crystal & space group & case & theory & remark & mean Al–P bond distance in the given structure [Å] & mean Mo–P bond distance in the given structure [Å] \\
\hline
Mo0.375Al0.625P & F-43m & substitutionally disordered alloy & r2SCAN & The cell didn't keep the structure that is given, since its atoms lie 0.36 Å (rms) from their sites, so its values are those of a distorted form & 2.37 & 2.43 \\